First-principles data

orthorhombic ZrAgCd in Pnma by r2SCAN -> energy of formation -0.1 eV/atom
monoclinic Bi3Se4Br in C2/m by r2SCAN+rVV10 -> mean phonon frequency (Bi) 75 cm-1, mean phonon frequency (Se) 134 cm-1, mean phonon frequency (Br) 79 cm-1
TlAg2OsCl8 in P-1, 189Os Mössbauer spectrum by r2SCAN+rVV10 -> isomer shift against a source of ¹⁸⁹Ir (Os) 0.50 mm/s
trigonal Sm2O2(CN2) in P-3m1, electrons by HSE06 -> highest power factor over relaxation time (300 K) 10 ×10¹⁰ W/(m K² s), highest power factor over relaxation time (600 K) 27 ×10¹⁰ W/(m K² s), highest power factor over relaxation time (900 K) 41 ×10¹⁰ W/(m K² s)